DFT results

Task: estimate the DFT-r2SCAN result for La<sub>2</sub>Ce<sub>2</sub>O<sub>7</sub> (space group Fd-3m).
Answer: net magnetic moment 0.00 μB per formula unit

Task: estimate the TPSS result for CoIrAl2 (space group P4/mmm).
Answer: net magnetic moment 0.26 μB per formula unit

Task: estimate the DFT-r2SCAN result for Ruddlesden-Popper Ba2ZrO4 (space group I4/mmm).
Answer: net magnetic moment 0.00 μB per formula unit

Task: estimate the r2SCAN+rVV10 result for K<sub>3</sub>Pu<sub>3</sub>SnS<sub>8</sub> (space group R-3m).
Answer: net magnetic moment 14.63 μB per formula unit

Task: estimate the DFT-PBEsol result for CoPd (space group P3m1) (remark: another spin order may be lower).
Answer: net magnetic moment 2.05 μB per formula unit

Q: What does r2SCAN+rVV10 give for Ac<sub>2</sub>O<sub>2</sub>S (space group P-3m1)?
A: The net magnetic moment is 0.00 μB per formula unit.

Q: What does DFT-PBEsol give for ErNbO4 (space group I-4m2) (remark: another spin order may be lower)?
A: The net magnetic moment is 3.0 μB per formula unit.

Q: What does r2SCAN+rVV10 give for 1T-MoS<sub>2</sub>?
A: The net magnetic moment is 0.00 μB per formula unit.

Task: estimate the DFT-PBEsol result for YCo5 (space group P6/mmm).
Answer: net magnetic moment 6.83 μB per formula unit

Q: What does DFT-r2SCAN give for ScNi6Ge4 (space group P-6m2)?
A: The net magnetic moment is 0.00 μB per formula unit.

Task: estimate the vdW-DF result for SrCo3Ga2 (space group P6/mmm).
Answer: net magnetic moment 1.97 μB per formula unit

Q: What does DFT-r2SCAN give for TiNbO<sub>4</sub> (space group I-4m2)?
A: The net magnetic moment is 0.76 μB per formula unit.

Task: estimate the WC result for Ni<sub>2</sub>CoInBi (space group P3m1) (remark: another spin order may be lower).
Answer: net magnetic moment 1.82 μB per formula unit

Q: What does r2SCAN+U give for Li<sub>9</sub>Al<sub>13</sub>Cr<sub>6</sub>O<sub>30</sub> (space group P2/m)?
A: The net magnetic moment is 24.00 μB per formula unit.

Task: estimate the DFT-r2SCAN result for Pt<sub>5</sub>Cu<sub>2</sub>Sn (space group P4/mmm).
Answer: net magnetic moment 0.00 μB per formula unit

Task: estimate the r2SCAN+rVV10 result for MgInGaS<sub>4</sub> (space group I-4).
Answer: net magnetic moment 0.00 μB per formula unit

Task: estimate the r2SCAN+rVV10 result for SrEuN (space group R3m) (remark: the magnetic order is undecided).
Answer: net magnetic moment 0.00 μB per formula unit

Task: estimate the r2SCAN+U+rVV10 result for PbMnIn<sub>2</sub>I<sub>6</sub> (space group R3).
Answer: net magnetic moment 0.00 μB per formula unit

Q: What does r2SCAN+rVV10 give for VMoSe<sub>2</sub>Te<sub>2</sub> (space group P3m1) (remark: another spin order may be lower)?
A: The net magnetic moment is 0.99 μB per formula unit.

Q: What does DFT-r2SCAN give for Co<sub>3</sub>Ir (space group Pmmn)?
A: The net magnetic moment is 6.46 μB per formula unit.

Q: What does r2SCAN+rVV10 give for As<sub>2</sub>TeSe<sub>2</sub> (space group C2/m)?
A: The net magnetic moment is 0.00 μB per formula unit.

Task: estimate the r2SCAN+U result for CaCu2O4 (space group I41/a).
Answer: net magnetic moment 0.00 μB per formula unit

Task: estimate the DFT-r2SCAN result for FeCo<sub>5</sub>Al<sub>2</sub> (space group I4/mmm) (remark: another spin order may be lower).
Answer: net magnetic moment 10.69 μB per formula unit

Q: What does r2SCANh give for MgZn3Si3As6Se (space group R3)?
A: The net magnetic moment is 0.00 μB per formula unit.